First-principles data

r2SCAN gives a random solid solution of NiRhGe [Pnma, orthorhombic] a heat of formation of -0.36 eV/atom.
HSE06 gives monoclinic ZnAu₂F₁₂ [C2/c, monoclinic] a calculated Eg^dir of 4.01 eV, a calculated SOC-corrected band gap of 4.01 eV and a calculated lowest direct bandgap including spin-orbit interaction of 4.01 eV.
PBEsol gives orthorhombic Hf₂InSi₂ [Immm, orthorhombic] (same cell size and shape as Hf₂AlSi₂) a near-Fermi-level density of states (DOS, window half-width ≈ 0.2 eV) of 0.366 states/eV per atom.
r2SCAN+U+rVV10 gives trigonal RbV₃Cl₁₂ [P3̄, trigonal] a net magnetization of 0.25 μ_B/atom.
r2SCAN gives Au3In2GaO6 [C2/m] a lowest zone-center optical phonon frequency (negative if imaginary) of 56.14 cm⁻¹.
r2SCAN gives monoclinic SrTi(AsO₄)₂ [C2/m, monoclinic] a 46 component of the elastic stiffness tensor in Voigt notation of -15.5 GPa.
r2SCAN + SOC gives holes in the valence band of orthorhombic Na₂Ca₂(CO₃)₃ [Amm2, orthorhombic] a Seebeck coefficient at 600 K and a carrier concentration of 1e+18 cm⁻³ of 734 uV/K, a Seebeck coefficient at 600 K and a carrier concentration of 1e+19 cm⁻³ of 536 uV/K, a Seebeck coefficient at 600 K and a carrier concentration of 1e+20 cm⁻³ of 339 uV/K and a Seebeck coefficient at 600 K and a carrier concentration of 1e+21 cm⁻³ of 150 uV/K.
r2SCAN gives tetragonal Y₄HfZn₅ [P4/mmm, tetragonal] a N_4d(EF) of Y in states/(eV·Y atom) of 1.40, a N_5d(EF) of Hf in states/(eV·Hf atom) of 1.01 and a N_3d(EF) of Zn in states/(eV·Zn atom) of 0.022.
HSE06+D3 predicts that LaClAt2 [R3m] (+3% biaxial strain in the (0001) plane) has an electron band mass of 0.80 m₀.
r2SCAN predicts that tetragonal Ru₂WAl [P4/mmm, tetragonal] has a plasma energy ħω_p of 5.67 eV, an rms band velocity at the Fermi level of 5.75 ×10⁵ m/s, a product of resistivity and mean free path of 9.50 ×10⁻¹⁶ Ω m², a lowest Drude plasma frequency of 2.71 eV, a largest intraband plasma frequency of 6.68 eV and a resistivity × MFP along the best axis of 6.80 ×10⁻¹⁶ Ω m².
r2SCAN shifted to the HSE06 gap predicts that YZn3As3 [P63/mmc] has a calculated energy difference ΔE (absorption onset minus band gap) of 1.06 eV, a direct absorption onset at α = 10 μm⁻¹ of 2.21 eV, a direct-transition absorption coefficient α(589 nm) of 6.8 per μm and a η_max of an ideal 0.5 μm thick solar cell (direct transitions only) of 8.0 %.
In the lab, LiNbO3 (R3c) shows a shear modulus of 68 GPa, a Young's modulus of 170 GPa, a Poisson's ratio of 0.25 and a bulk modulus of 112 GPa. In the lab, LiNbO3 (ilmenite, R3c) shows a density of 4.628 g/cm³ (single crystal). r2SCAN gives paraelectric LiNbO₃ a G of 103 GPa, a Young's modulus E of 254 GPa, a Poisson ratio (ν) of 0.23, a density of 4.62 g/cm^3, a bulk modulus of elasticity of 159 GPa and a universal anisotropy factor AU of 0.42.
r2SCAN predicts that orthorhombic Mn₂Pd₃In [Cmmm, orthorhombic] has a reflectance dip wavelength of 700 nm and a R_min at the reflectivity dip of 55 %.
r2SCAN+rVV10 predicts that YSb(100) grown on WSe₂(0001) (remark: this method failed a lab check: work of separation) has a W_sep of 0.35 J/m2.
r2SCAN+rVV10 predicts that SnS monolayer supported on Ru(101̄1) (remark: the sheet didn't stay whole) has an unrelaxed separation energy per unit area of 3.111 J/m2, a monolayer–substrate separation of 2.062 Å, a contact work function of 5.072 eV and a vacuum level (VL) shift due to the added sheet of -0.893 eV.
r2SCAN predicts that Ba2RhIr3Sn4 [P-4m2] has an Im ε_inter at ħω = 0.5 eV of 61, an Im ε_inter at ħω = 0.75 eV of 49, an Im ε_inter at ħω = 1 eV of 43, an Im ε_inter at ħω = 1.25 eV of 31, an Im ε_inter at ħω = 1.5 eV of 19 and an Im ε_inter at ħω = 2 eV of 16.
r2SCAN gives cubic La₄Rh₇P₆ [Im3̄m, cubic] a Poisson ratio (ν) of 0.37, a density of 8.04 g/cm^3 and a bulk modulus of elasticity of 128 GPa.
r2SCAN+rVV10 predicts that cubic NaPrTe₂ [Fd3̄m, cubic] has a 11 component of the elastic stiffness tensor in Voigt notation of 68.5 GPa, a 12 component of the elastic stiffness tensor in Voigt notation of 14.6 GPa and a 44 component of the elastic stiffness tensor in Voigt notation of 16.6 GPa.
SCAN+rVV10 gives the (110) surface of cubic RuPdP [F4̄3m, cubic] (3.9 Å thin film) (remark: doubtful: it includes the strain energy of another functional's geometry) a specific surface energy of 1.99 J/m2.
HSE06+BSE gives Mg2RuH6 [Fm-3m] (+2% uniaxial strain along [111], other dimensions held) a real part of the complex refractive index at 589 nm with excitonic effects of 2.404.
r2SCAN predicts that Na5Ga3F14 [P21/c] has a mean Bader basin volume V_Bader of Na of 8.6 Å3, a mean Bader basin volume V_Bader of Ga of 6.4 Å3 and a mean Bader basin volume V_Bader of F of 14.7 Å3.
r2SCAN predicts that hexagonal LaCuIn [P6̄2m, hexagonal] has a number of 5d electrons per lanthanum atom in filled states of 2.3, a La 5d-band center vs. EF (occupied states) of -2.06 eV, a number of 4f electrons per lanthanum atom in filled states of 0.2, a La 4f-band center vs. EF (occupied states) of -1.45 eV, a number of 3d electrons per copper atom in filled states of 9.7 and a Cu 3d-band center vs. EF (occupied states) of -3.23 eV.
r2SCAN predicts that orthorhombic YPd₆Au₅ [Cmmm, orthorhombic] has a plasma energy ħω_p of 4.35 eV, an rms band velocity at the Fermi level of 6.92 ×10⁵ m/s, a product of resistivity and mean free path of 19.4 ×10⁻¹⁶ Ω m², a lowest Drude plasma frequency of 4.32 eV, a largest intraband plasma frequency of 4.41 eV and a resistivity × MFP along the best axis of 19.0 ×10⁻¹⁶ Ω m².
HSE06 + SOC gives conduction electrons in triclinic K₂ZnCr₄O₁₄·2H₂O [P1̄, triclinic] (remark: The electrons are so heavy that they may hop rather than move in bands, which the calculation assumes) a maximum power factor divided by relaxation time at 300 K of 3.5 ×10¹⁰ W/(m K² s), a maximum power factor divided by relaxation time at 600 K of 3.4 ×10¹⁰ W/(m K² s) and a maximum power factor divided by relaxation time at 900 K of 3.2 ×10¹⁰ W/(m K² s).
r2SCAN gives orthorhombic TiTaB [Cmcm, orthorhombic] a CIELAB lightness of 73, a redness (a*) of 3, a b* coordinate in CIELAB colour space of -3 and a colour coordinate C* (CIELAB) of 4.
r2SCAN+rVV10 predicts that the (101) surface of C14H8N2O6U [P-1] (ending in half a plane of O2H2 over 2 H) has an onset of empty surface states below the bulk CB edge of 0.15 eV and an isotropic surface stress f (tensile positive) of 1.2 N/m.
r2SCAN+rVV10 gives Ta₂C(101̄0) grown on Ba₂TiO₄(010) (remark: this method failed a lab check: work of separation) a W_sep of 1.68 J/m2.
PBEsol gives CaRuRhAs2 [I-4m2] a heat of formation of -0.73 eV/atom.
r2SCAN gives trigonal CaSiTeO₆ [P312, trigonal] a net magnetization of 0.00 μ_B/atom.
HSE06 with spin-orbit coupling where it matters, averaged at 300 K, over all directions gives monoclinic AgMgInTe₃ [Cm, monoclinic] a HSE06 mean hole effective mass mh* of 0.42 m₀.
r2SCAN+rVV10 predicts that the (11̄0) surface of triclinic AgSbSe [P1̄, triclinic] has a specific surface energy of 0.46 J/m2.
SOGGA11-X gives tetragonal ZrOTe [P4/nmm, tetragonal] a calculated energy band gap of 2.99 eV.